Calculated properties

Sr₄Mn₃Ge₃O₁₅ in P6₃/m; r2SCAN+U; bare conduction-electron plasma energy Ep 0.74 eV; smallest principal Drude plasma energy ħω_p 0.63 eV; lowest plasmon excitation energy 0.71 eV; transparency window width above the plasmon energy 0.99 eV; total solar absorptance of an opaque surface 88 %; fraction of daylight transmitted by a 10-nm-thick film 91 %